Simulation summary

1. Ce(SeO$_3$)$_2$ [P2$_1$/c, No. 14]: r2SCAN Pugh's ductility index (B/G) 1.65, longitudinal elastic wave velocity (v$_l$) 4.02 km s⁻¹, S-wave velocity V$_S$ 2.33 km s⁻¹, Debye velocity 2.58 km s⁻¹, Debye temp. 313 K, amorphous limit of the lattice thermal conductivity 0.80 W/mK
2. Ti5ZnGa4 [P4/mmm]: r2SCAN (remark: metallic, and in good metals electrons carry most of the heat) Pugh's ductility index (B/G) 1.63, longitudinal elastic wave velocity (v$_l$) 6.01 km s⁻¹, S-wave velocity V$_S$ 3.49 km s⁻¹, Debye velocity 3.87 km s⁻¹, Debye temp. 463 K, amorphous limit of the lattice thermal conductivity 1.2 W/mK